Calculated properties

Calculations on sodium metaborate [R-3c] with HSE yield a calculated E_gap of 6.04 eV.
Calculations on F2ILa [R-3m] (-1.5% equibiaxial strain in (0001)) with r2SCAN+D3(BJ) (remark: doubtful: two programs disagree under rev-vdW-DF2) yield a calculated E_gap of 3.43 eV.
Calculations on FeGa2 [Fm-3m] with HSEsol (remark: not the ground state; doubtful) yield a calculated E_gap of 0.00 eV.
Calculations on GaHg3Sr [I4mm] with HSEsol yield a calculated E_gap of 0.00 eV.
With HSE, we obtain for Ag2CdGeSe2Te2 [C2] a calculated E_gap of 0.72 eV.
Calculations on Be2Zn3SSe4 [R3m] (at 4 GPa) with HSE yield a calculated E_gap of 3.19 eV.
With GW (G₀W₀@PBE), we obtain for KLaO2 [P6_3/mmc] (cell parameters taken from KYO2) a calculated E_gap of 4.82 eV.
Measurements on bulk CuI (F-43m) find a band gap of 2.95 eV (298 K). Calculations on a sheet of CuI [P-3m1] (1 layer) with HISS+SOC yield a calculated E_gap of 3.55 eV.
Calculations on VMnNi2 [I4/mmm] with OFR2 (remark: doubtful) yield a calculated E_gap of 0.00 eV.
With HSE, we obtain for Bi3S6Sb [P2_1/m] a calculated E_gap of 1.85 eV.
With HSE, we obtain for RbBeI3 [C2/m] a calculated E_gap of 4.98 eV.
With DFT-LDA, we obtain for S5SeTaTi2 [P3m1] (1.5 GPa) a calculated E_gap of 0.00 eV.
Calculations on Ca2NCl [R-3m] with rVV10 yield a calculated E_gap of 2.23 eV.
Calculations on Ge5Te4Se [I4/mmm] with HSE yield a calculated E_gap of 0.34 eV.
Calculations on Ag2CuO6Pu [C2/m] with r²SCAN yield a calculated E_gap of 0.00 eV.
Calculations on B4CrMoNb4 [P4/m] with rev-vdW-DF2 yield a calculated E_gap of 0.00 eV.
Calculations on BiNbO6Ti [P1] with HSE yield a calculated E_gap of 3.69 eV.
Calculations on C6H2NF5 [Cc] with HSE yield a calculated E_gap of 3.85 eV.
Calculations on ordered SrZn0.5Cd0.5OTe [Cm] with PBEsol+D3 yield a calculated E_gap of 1.35 eV.
Calculations on Fe2K9S7 [P2_13] with HSE yield a calculated E_gap of 2.92 eV.
Calculations on BeNa2Si5 [I-42d] with r²SCAN yield a calculated E_gap of 0.62 eV.
Calculations on NNiSe [P2_1/c] with HSE yield a calculated E_gap of 0.00 eV.
Calculations on NbO5V(010) surface [P2_1/m] (thickness t = 7.4 Å) with HSE yield a calculated E_gap of 3.48 eV.
Calculations on InNi2Sr2 [Immm] with r²SCAN yield a calculated E_gap of 0.00 eV.
Calculations on SrLaCo2N2 [P-4m2] (on the lattice of SrLaRh2N2) with DFT-LDA yield a calculated E_gap of 0.00 eV.
With HSE, we obtain for TaTi2AlB [P4/mmm] a calculated E_gap of 0.00 eV.
Calculations on Cs2KGa9 [I-4m2] with HSE yield a calculated E_gap of 0.57 eV.
Calculations on CoCuO4 [I41md] (at 12 GPa) with HSE yield a calculated E_gap of 0.00 eV.
With HSE, we obtain for Hf3ZnAl3Si2 [P-62m] a calculated E_gap of 0.00 eV.
With DFT-LDA, we obtain for Al3Fe2Pt [P4/mmm] (ε_[100] = -2%, uniaxial) a calculated E_gap of 0.00 eV.
Calculations on AsSb2Te6Tl3 [C2/m] with HSE yield a calculated E_gap of 0.41 eV.
Calculations on Cs3SbAt [C2/m] with r2SCAN+rVV10 yield a calculated E_gap of 0.40 eV.